{"compound": "KAc₂NpO₆(O₂)", "space_group": "P2/m", "method": "r²SCAN+SOC", "valence-band spin splitting [meV]": 0.00, "k-linear spin-splitting coefficient of the valence band [eV Å]": 0.00, "spin-orbit-induced spin splitting in the conduction band [meV]": 0.00, "CB spin-splitting coefficient α [eV Å]": 0.00}
{"compound": "Zr₂TiPt₄Sb₄", "space_group": "I4̄2m", "method": "r²SCAN+SOC", "valence-band spin splitting [meV]": 0.00, "k-linear spin-splitting coefficient of the valence band [eV Å]": 0.21, "spin-orbit-induced spin splitting in the conduction band [meV]": 0.00, "CB spin-splitting coefficient α [eV Å]": 0.08}